First-principles data

Task: estimate the hybrid DFT (HSE06) result for ordered Al0.5In0.5F2 (C2/c) (remark: doubtful).
Answer: unit cell volume 333.8 Å³ and number of atoms in the cell 24

Q: What does DFT (r2SCAN) give for InPt2Sc3 (P4/mmm)?
A: The unit cell volume is 116.2 Å³ and the number of atoms in the cell is 6.

Task: estimate the DFT (r2SCAN) result for NaZr3TiN5 (C2/m).
Answer: cell volume 461.6 Å³ and number of formula units Z 4

Task: estimate the OFR2 result for SbTiZn2 (I-4m2).
Answer: cell volume V (8 atoms) 133.2 Å³ and volume per atom 16.65 Å³

Q: What does MACE-MPA-0 (machine-learned potential) give for HgS2Se2Zn3 (Pm)?
A: The cell volume (8 atoms) is 188.9 Å³.

Task: estimate the DFT (r2SCAN) result for CaNi6 (I4/mmm).
Answer: volume of the unit cell (14 atoms) 176.3 Å³ and volume per atom 12.59 Å³

Q: What does DFT (PBEsol) give for NbPd4Ti (Pmmm)?
A: The volume of the conventional unit cell (6 atoms) is 90.06 Å³.

Task: estimate the PBE+D3(BJ) result for HfSnCl8 (P2).
Answer: volume of the conventional unit cell (10 atoms) 274.4 Å³

Q: What does DFT-LDA give for tausonite (O3SrTi)?
A: The volume of the conventional unit cell is 57.59 Å³ and the number of atoms in the cell is 5.

Task: estimate the MS2 result for Be4IrGa (F-43m).
Answer: cell volume V (24 atoms) 229.2 Å³

Task: estimate the DFT (PBEsol) result for ε-FeSi-type NiSi.
Answer: unit cell volume 89.73 Å³ and number of atoms in the cell 8

Q: What does r2SCAN+rVV10 give for BaLa2O4 (I-42d)?
A: The unit-cell volume (28 atoms) is 456.7 Å³.

Task: estimate the DFT (r2SCAN) result for AlAs3Ca3 (Pnma).
Answer: volume of the unit cell (Z = 4) 687.1 Å³ and volume per atom 24.54 Å³

Q: What does DFT (PBEsol) give for SnHfSi2O8 (P2/m)?
A: The volume of the conventional unit cell is 120.3 Å³, the number of atoms in the cell is 12 and the volume per atom is 10.02 Å³.

Task: estimate the r2SCAN+rVV10 result for Rh3SbTe2 (P63/mmc).
Answer: unit cell volume (12 atoms) 233.5 Å³

Q: What does MACE-MPA-0 (machine-learned potential) give for AlB2-type VB2 (P6/mmm)?
A: The cell volume is 23.48 Å³ and the number of formula units Z is 1.

Q: What does DFT (r2SCAN) give for Au5InTe (P4/mmm)?
A: The unit cell volume (Z = 1) is 144.8 Å³.

Task: estimate the DFT (r2SCAN) result for Cu5Ga7Mg (Imm2).
Answer: volume of the unit cell (26 atoms) 378.0 Å³

Q: What does hybrid DFT (HSE06) give for CGe3Sn4 (Amm2)?
A: The cell volume is 409.5 Å³ and the number of formula units Z is 2.

Task: estimate the DFT (r2SCAN) result for Ca2SrZn (P4mm).
Answer: unit cell volume (Z = 1) 144.2 Å³

Task: estimate the DFT (r2SCAN) result for Fe13Mn3 (Amm2).
Answer: conventional cell volume (32 atoms) 386.6 Å³ and volume per atom 12.08 Å³

Task: estimate the r2SCAN+U result for O4TiW (P2/m).
Answer: volume of the unit cell 198.7 Å³, number of formula units Z 3 and volume per atom 11.04 Å³

Task: estimate the DFT (PBEsol) result for GaNb2O8Sc (P-1).
Answer: volume of the unit cell 265.5 Å³, number of formula units Z 2 and volume per atom 11.06 Å³

Task: estimate the EAM (force field) result for ZrTa (Cmmm).
Answer: unit cell volume (4 atoms) 81.02 Å³ and volume per atom 20.26 Å³